Calculated properties

1. Rb2CuPu3O12 (P-1): DFT-r2SCAN effective density of states in the valence band at room temperature 2.3e+20 cm⁻³, splitting between the top valence band and the next same-spin band 0.56 eV, ΔE to VB top of opposite spin 0.54 eV
2. Ag2AlBTe3Se (P1): DD-r2SCANH computed band gap Eg 2.2 eV
3. Sr2Rh3Ir2B4 (Fmmm): DFT-r2SCAN EFG tensor eigenvalue Vzz for Sr 9.19 ×10²¹ V/m², electric field gradient asymmetry η at the strontium nucleus 0.97, size of the Sr NMR quadrupolar coupling CQ 67.8 MHz, max. NQR freq. (Sr) 10.4 MHz, EFG tensor eigenvalue Vzz for B 0.89 ×10²¹ V/m², electric field gradient asymmetry η at the boron nucleus 0.55
4. CaCd2Sb2 (P-3m1), conduction electrons: HSE06+SOC S (600 K, doping 1e+18 cm⁻³) -545 μV K⁻¹, S (600 K, doping 1e+19 cm⁻³) -359 μV K⁻¹, S (600 K, doping 1e+20 cm⁻³) -183 μV K⁻¹, S (600 K, doping 1e+21 cm⁻³) -56 μV K⁻¹
5. Ca2ZrSnN4 (P2/m), at 4 GPa: DFT-PBEsol (remark: doubtful) average ε∞ 9.011, mean long-wavelength refractive index 3.002
6. Sr2Y2CP2 (C2/m): DFT-r2SCAN mass density 3.56 g cm⁻³, energy above the lowest-energy combination of other phases 71 meV atom⁻¹, E_coh per atom 4.80 eV atom⁻¹, electronic DOS g(EF) 0.21 per eV per atom
7. Sr2Pt3Al8 (P42/nmc): DFT-r2SCAN N_4d(EF) of Sr in states/(eV·Sr atom) 0.30, N_5d(EF) of Pt in states/(eV·Pt atom) 0.13, N_3p(EF) of Al in states/(eV·Al atom) 0.21
8. manganese metastannate (C2/c): r2SCAN+U hole effective mass at 2 degrees from the crystallographic a direction 2.4 mₑ, hole effective mass along the b axis 3.8 mₑ, hole effective mass at 2 degrees from the direction perpendicular to the ab plane 22 mₑ
9. Pt6AgAu (P4/mmm), +3% biaxial strain in the (001) plane: DFT-HSE06 computed band gap Eg 0.0 eV
10. SrLaIr4Ge4 (P4/mmm): DFT-r2SCAN 4s orbital population per Ge atom (occupied states) 1.4, normalized first moment of the occupied Ge 4s projected density of states about EF -9.65 eV, 4p orbital population per Ge atom (occupied states) 2.9, normalized first moment of the occupied Ge 4p projected density of states about EF -4.13 eV
11. Pd2InTe (P21/c), (100) surface: DFT-r2SCAN workfunction 4.9 eV
12. C16H8N2 (P-1), at 2 GPa: SCC-DFTB+LJ (tight binding) (remark: doubtful) reciprocal of the direction-averaged inverse hole effective mass 9.026 mₑ
13. GeAs4Se7 (P-3m1): r2SCAN+rVV10 shifted to the HSE06 gap long-wavelength index of refraction 5.63, electronic part of the relative permittivity (εel) 31.7, 589 nm refractive index 6.21, double refraction at long wavelengths 0.607, birefringence (λ = 589 nm) 2.297, energy at which direct absorption first reaches 1 per micrometre 0.86 eV
14. Y11In6Ge4 (I4/mmm): DFT-r2SCAN E_f -0.8 eV atom⁻¹
15. KHfCl14 (P1): r2SCAN+rVV10 net spin moment μS from a spin-orbit calculation 1.00 μB per formula unit
16. KCuS2 (Cmcm), element: Cu: r2SCAN, harmonic 1D u_rms(Cu) at 298 K (r2SCAN) 0.144 Å